First-principles data

PBEsol run on ZrTiN2 (R-3m) finished: unit-cell volume (hexagonal axes) = 127.8 Å³, number of formula units Z = 3, volume per atom = 10.65 Å³